First-principles data

Compound	Space group	System	Method	Result
B2 ruthenium aluminide	-	W atom occupying an Al lattice site (WAl), 1 in 16	optB88-vdW	density of states within about 0.4 eV of the Fermi level 0.692 states/eV per atom
cubic RuPt3	Pm-3m	-	PBEsol	density of states within about 0.4 eV of the Fermi level 1.422 states/eV per atom; shear modulus (Hill average) 123.4 GPa; Young's modulus (Hill average) 326.1 GPa; highest zone-centre vibration of the computed cell 201.0 cm⁻¹; Poisson's ratio (Hill average) 0.321; longitudinal speed of sound in a polycrystal 4.895 km/s